We ran rVV10 on FeS2Se2W (C2/m, no. 12) and found that its lowest optical phonon at the zone centre (negative if imaginary) is -145.6 cm⁻¹.
When rhombohedral scandium sodium sulfide ScNaS$_{2}$ (R$\bar{3}$m) is calculated with PBEsol, the lowest optical phonon at the zone centre (negative if imaginary) is -95.89 cm⁻¹.
When GeBiTe3 (R-3) (+3% uniaxial strain along [1-100]) is calculated with PET-OMat-S+D3(BJ) (machine-learned potential), the lowest optical phonon at the zone centre (negative if imaginary) is 27.66 cm⁻¹.
We ran GFN1-xTB (tight binding) on Si2CGe (Fmm2) (-2.4% uniaxial strain along [001]) and found that its lowest optical phonon at the zone centre (negative if imaginary) is 132.1 cm⁻¹.
We ran PBEsol on monoclinic titanium vanadium molybdenum carbide Ti$_{2}$VMoC$_{4}$ (P2/m) and found that its lowest optical phonon at the zone centre (negative if imaginary) is 176.5 cm⁻¹, its electron-phonon coupling constant λ is 0.581 and its electrons' mean free path at 300 K is 4.090 nm.
We ran r2SCAN on triclinic ZnYGaSe$_{2}$STe (P1) (keeping the ZnInGaSe$_{2}$STe lattice) and found that its lowest optical phonon at the zone centre (negative if imaginary) is 47.11 cm⁻¹.
We ran MACE-MPA-0 (machine-learned potential) on rhombohedral BaSrLaRuO$_{6}$ (R3) ([11$\bar{2}$0] axis strained uniaxially by +1.5%) (remark: not the ground state) and found that its lowest optical phonon at the zone centre (negative if imaginary) is 48.34 cm⁻¹.
When tetragonal intermetallic Zr$_{4}$FeCu$_{3}$ (P4/mmm) is calculated with PBEsol, the lowest optical phonon at the zone centre (negative if imaginary) is 47.51 cm⁻¹.